Calculated properties

crystal & symmetry & case & method & remark & result \\
\hline
CrRh$_{3}$ & P6$_{3}$/mmc, No. 194 & - & r²SCAN+SOC & - & m$_{L}$(Rh) with spins along the c direction -0.011 μ_B; Rh orbital moment for magnetization along the a axis -0.006 μ_B \\
AgClO4·H2O & Pbca & - & r²SCAN+rVV10 shifted to the HSE06 gap & - & long-wavelength limit of the optical refractive index n$_{∞}$ 1.67; ε$_{∞}$ 2.78; index of refraction n for 589 nm light 1.68; optical birefringence (λ → ∞) 0.025; optical anisotropy Δn (589 nm) 0.025; constringence 66 \\
tripotassium tetracyanocuprate (K$_{3}$Cu(CN)$_{4}$) & R3c, No. 161 & - & r2SCAN & - & piezoelectric stress coefficient e$_{33}$ maximized over crystal orientation 0.25 C/m²; maximum longitudinal piezoelectric strain coefficient 14.6 pC/N; maximum shear piezoelectric response d$_{shear}$ 27.4 pC/N; highest longitudinal piezoelectric coefficient g 282 mV m/N; largest squared electromechanical coupling coefficient for thickness vibration 3.8 %; k²_max (thickness-shear mode) 10.2 % \\
Ti$_{4}$PbC$_{3}$ & P6$_{3}$/mmc, No. 194 & - & PBEsol & - & volume per atom 12.5 Å³ per atom \\
zirconium orthosilicate (ZrSiO$_{4}$) & I4$_{1}$/amd, No. 141 & - & G0W0@r²SCAN (with r²SCAN's spin-orbit coupling added) & - & lowest direct bandgap relative to the fundamental bandgap (one-shot GW with spin-orbit interaction) 0.28 eV \\
Rb$_{3}$Y(BO$_{3}$)$_{2}$ & P$\bar{3}$m1, No. 164 & - & r2SCAN & - & distance to the convex hull 0.0 meV per atom; atomisation energy per atom 5.64 eV per atom; calculated density 3.99 g/cm³ \\
Y$_{3}$Rh$_{2}$In$_{4}$ & P$\bar{6}$, No. 174 & - & r2SCAN & - & unscreened Drude plasma frequency ħω_p 3.30 eV; minimum unscreened plasma energy over polarizations 2.50 eV; lowest-energy plasmon 13.00 eV; α$_{s}$ (opaque sample) 46 %; daylight transmission at 10 nm thickness 23 %; width of the hyperbolic frequency range 0.00 eV \\
FrBrCl$_{2}$ & R$\bar{3}$m, No. 166 & - & r²SCAN+rVV10 shifted to the HSE06 gap & - & theoretical blueshift of the absorption onset from the bandgap 0.28 eV; direct absorption onset at α = 10 μm⁻¹ 4.83 eV; linear absorption coefficient (direct transitions, 589 nm) 0.00 per μm; ideal solar conversion efficiency of a 0.5 micron thick PV cell without phonon-assisted absorption 0.1 % \\
RbAu$_{3}$Se$_{2}$ & P$\bar{3}$m1, No. 164 & conduction electrons & HSE06+SOC & - & Seebeck coefficient (1e+18 cm⁻³ doping, 300 K) -435 μV K⁻¹; Seebeck coefficient (1e+19 cm⁻³ doping, 300 K) -240 μV K⁻¹; Seebeck coefficient (1e+20 cm⁻³ doping, 300 K) -74 μV K⁻¹; Seebeck coefficient (1e+21 cm⁻³ doping, 300 K) -37 μV K⁻¹ \\
Sr2Ni3CuSi2 & P3m1 & - & r2SCAN & - & mean Sr Bader volume 20.1 Å³; mean Ni Bader volume 17.1 Å³; mean Cu Bader volume 16.9 Å³; mean Si Bader volume 20.1 Å³ \\
MnNi4Al & C2/m & - & r2SCAN & - & log-log slope of magnetic moment versus volume 0.90; bulk modulus (K) 180 GPa \\
MnCoPtAl & F$\bar{4}$3m, No. 216 & +1% isotropic strain within the (110) plane & LDA & - & m$_{L}$ (most magnetic element) 0.048 μ_B \\
tetragonal Si$_{3}$Ge(112) [diamond structure (110)]/tetragonal InGaP$_{2}$(100) [zincblende (110)], coincidence cell 2 & - & - & r²SCAN+rVV10 with dielectric-dependent hybrid r²SCAN band edges & not checked against measurements & valence band discontinuity ΔE$_{v}$ (positive if higher in Si$_{3}$Ge) 0.43 eV; conduction band discontinuity ΔE$_{c}$ (positive if higher in Si$_{3}$Ge) -0.67 eV \\
Ca$_{3}$Cu$_{2}$Ge$_{2}$P$_{4}$ & P$\bar{3}$m1, No. 164 & - & r²SCAN+rVV10 & - & calcium 3d density of states at the Fermi energy per eV per calcium atom 0.049; copper 3d density of states at the Fermi energy per eV per copper atom 0.029; germanium 4s density of states at the Fermi energy per eV per germanium atom 0.019; germanium 4p density of states at the Fermi energy per eV per germanium atom 0.12; phosphorus 3p density of states at the Fermi energy per eV per phosphorus atom 0.064 \\
NaHgRhF6 & P-31c & - & r2SCAN & - & electron mass m* in the basal (ab) plane 1.9 m₀; electron mass parallel to the c-axis 0.97 m₀ \\
(101) MnP-type PdSn surface & - & top layer Pd, then PdSn & r2SCAN & - & surface relaxation Δz of the outer Pd atoms (relative to the slab center, outward positive) -0.19 Å \\